## SrSnGeO$_{5}$ in C2/c, monoclinic
r2SCAN+SOC results
hole-band spin splitting: 0.00 meV
valence-band spin-splitting constant: 0.00 eV Å
spin splitting of the conduction band: 0.00 meV
linear spin-splitting coefficient of the conduction band: 0.00 eV Å

## BaInAs in P3m1, trigonal
r2SCAN+SOC results
hole-band spin splitting: 66 meV
spin splitting of the conduction band: 0.00 meV
linear spin-splitting coefficient of the conduction band: 0.23 eV Å

## Cu2WTe4 in I-42m
r2SCAN+SOC results
hole-band spin splitting: 10 meV
valence-band spin-splitting constant: 0.31 eV Å
spin splitting of the conduction band: 0.00 meV

## K$_{3}$GeSe$_{3}$ in C2/m, monoclinic
r2SCAN+SOC results
hole-band spin splitting: 0.00 meV
valence-band spin-splitting constant: 0.00 eV Å
spin splitting of the conduction band: 0.00 meV
linear spin-splitting coefficient of the conduction band: 0.00 eV Å

## K$_{2}$Se$_{2}$ (dipotassium diselenide) in P$\bar{6}$2m, hexagonal
r2SCAN+SOC results
hole-band spin splitting: 0.00 meV
spin splitting of the conduction band: 0.00 meV

## TlNbTeO$_{6}$ in Ima2, orthorhombic
r2SCAN+SOC results
hole-band spin splitting: 0.00 meV
spin splitting of the conduction band: 0.00 meV
linear spin-splitting coefficient of the conduction band: 0.05 eV Å

## LaAs3O9 in Cmcm
r2SCAN+SOC results
hole-band spin splitting: 0.00 meV
valence-band spin-splitting constant: 0.00 eV Å
spin splitting of the conduction band: 0.00 meV
linear spin-splitting coefficient of the conduction band: 0.00 eV Å

## CsSnBi in P6$_{3}$mc, hexagonal
r2SCAN+SOC results
hole-band spin splitting: 190 meV
spin splitting of the conduction band: 37 meV
linear spin-splitting coefficient of the conduction band: 0.22 eV Å

## KHg$_{2}$InSe$_{4}$ in I222, orthorhombic
r2SCAN+SOC results
hole-band spin splitting: 43 meV
valence-band spin-splitting constant: 0.35 eV Å
spin splitting of the conduction band: 0.00 meV
linear spin-splitting coefficient of the conduction band: 0.10 eV Å

## Ti3GeO8 in C222
r2SCAN+SOC results
hole-band spin splitting: 0.00 meV
spin splitting of the conduction band: 0.00 meV

## LiTlCl4 in P-42c
r2SCAN+SOC results
hole-band spin splitting: 0.00 meV
spin splitting of the conduction band: 0.00 meV

## K$_{2}$Ca$_{6}$Si$_{4}$O$_{15}$ in P2/c, monoclinic
r2SCAN+SOC results
hole-band spin splitting: 0.00 meV
valence-band spin-splitting constant: 0.00 eV Å
spin splitting of the conduction band: 0.00 meV
linear spin-splitting coefficient of the conduction band: 0.00 eV Å

## Ba$_{6}$Zn$_{6}$ZrS$_{14}$ in I4/mcm, tetragonal
r2SCAN+SOC results
hole-band spin splitting: 0.00 meV
valence-band spin-splitting constant: 0.00 eV Å
spin splitting of the conduction band: 0.00 meV
linear spin-splitting coefficient of the conduction band: 0.00 eV Å

## NaHBrCl in Cm, monoclinic
r2SCAN+SOC results
hole-band spin splitting: 9 meV
valence-band spin-splitting constant: 0.11 eV Å
spin splitting of the conduction band: 0.00 meV

## C$_{16}$H$_{17}$N$_{3}$O$_{2}$ in P$\bar{1}$, triclinic
r2SCAN+SOC results
hole-band spin splitting: 0.00 meV
valence-band spin-splitting constant: 0.00 eV Å
spin splitting of the conduction band: 0.00 meV
linear spin-splitting coefficient of the conduction band: 0.00 eV Å

## Ca$_{3}$BiP in C2/m, monoclinic
r2SCAN+SOC results
hole-band spin splitting: 0.00 meV
valence-band spin-splitting constant: 0.00 eV Å
spin splitting of the conduction band: 0.00 meV
linear spin-splitting coefficient of the conduction band: 0.00 eV Å

## Cs$_{2}$K$_{2}$ZnSb$_{2}$ in R$\bar{3}$m, rhombohedral
r2SCAN+SOC results
hole-band spin splitting: 0.00 meV
valence-band spin-splitting constant: 0.00 eV Å
spin splitting of the conduction band: 0.00 meV
linear spin-splitting coefficient of the conduction band: 0.00 eV Å

## Na$_{4}$CeO$_{4}$ in C2/m, monoclinic
r2SCAN+SOC results
hole-band spin splitting: 0.00 meV
valence-band spin-splitting constant: 0.00 eV Å
spin splitting of the conduction band: 0.00 meV
linear spin-splitting coefficient of the conduction band: 0.00 eV Å

## Rb2BiNpO6 in Fm-3m
r2SCAN+SOC results
hole-band spin splitting: 0.00 meV
valence-band spin-splitting constant: 0.00 eV Å
spin splitting of the conduction band: 0.00 meV
linear spin-splitting coefficient of the conduction band: 0.00 eV Å

## Na$_{2}$H$_{4}$Te$_{2}$O$_{7}$ in P$\bar{1}$, triclinic
r2SCAN+SOC results
hole-band spin splitting: 0.00 meV
valence-band spin-splitting constant: 0.00 eV Å
spin splitting of the conduction band: 0.00 meV
linear spin-splitting coefficient of the conduction band: 0.00 eV Å

## K$_{2}$Sb$_{4}$S$_{7}$ in C2/c, monoclinic
r2SCAN+SOC results
hole-band spin splitting: 0.00 meV
valence-band spin-splitting constant: 0.00 eV Å
spin splitting of the conduction band: 0.00 meV
linear spin-splitting coefficient of the conduction band: 0.00 eV Å

## MgZnTi$_{2}$O$_{6}$ in R3, rhombohedral
r2SCAN+SOC results
hole-band spin splitting: 7 meV
spin splitting of the conduction band: 4 meV

## ThNCl (thorium nitride chloride) in P4/nmm, tetragonal
r2SCAN+SOC results
hole-band spin splitting: 0.00 meV
valence-band spin-splitting constant: 0.00 eV Å
spin splitting of the conduction band: 0.00 meV
linear spin-splitting coefficient of the conduction band: 0.00 eV Å

## SbBr$_{3}$ (antimony(III) bromide) in Pnma, orthorhombic
r2SCAN+SOC results
hole-band spin splitting: 0.00 meV
valence-band spin-splitting constant: 0.00 eV Å
spin splitting of the conduction band: 0.00 meV
linear spin-splitting coefficient of the conduction band: 0.00 eV Å

## BaSr$_{2}$ZnO$_{4}$ in Cmcm, orthorhombic
r2SCAN+SOC results
hole-band spin splitting: 0.00 meV
valence-band spin-splitting constant: 0.00 eV Å
spin splitting of the conduction band: 0.00 meV
linear spin-splitting coefficient of the conduction band: 0.00 eV Å

## K$_{2}$AuH$_{3}$ in C2/c, monoclinic
r2SCAN+SOC results
hole-band spin splitting: 0.00 meV
valence-band spin-splitting constant: 0.00 eV Å
spin splitting of the conduction band: 0.00 meV
linear spin-splitting coefficient of the conduction band: 0.00 eV Å

## C$_{14}$H$_{6}$CrO$_{6}$S in P$\bar{1}$, triclinic
r2SCAN+SOC results
hole-band spin splitting: 0.00 meV
valence-band spin-splitting constant: 0.00 eV Å
spin splitting of the conduction band: 0.00 meV
linear spin-splitting coefficient of the conduction band: 0.00 eV Å

## Ba$_{4}$Sb$_{2}$O in I4mm, tetragonal
r2SCAN+SOC results
hole-band spin splitting: 0.00 meV
spin splitting of the conduction band: 0.00 meV

## CsHIBr in Pm, monoclinic
r2SCAN+SOC results
hole-band spin splitting: 0.00 meV
spin splitting of the conduction band: 0.00 meV
linear spin-splitting coefficient of the conduction band: 0.06 eV Å

## C5H8O5Zn in P21/c
r2SCAN+SOC results
hole-band spin splitting: 0.00 meV
valence-band spin-splitting constant: 0.00 eV Å
spin splitting of the conduction band: 0.00 meV
linear spin-splitting coefficient of the conduction band: 0.00 eV Å

## LaPdSbO$_{6}$ in P312, trigonal
r2SCAN+SOC results
hole-band spin splitting: 88 meV
spin splitting of the conduction band: 22 meV

## ThP2S6 in P42/m
r2SCAN+SOC results
hole-band spin splitting: 0.00 meV
valence-band spin-splitting constant: 0.00 eV Å
spin splitting of the conduction band: 0.00 meV
linear spin-splitting coefficient of the conduction band: 0.00 eV Å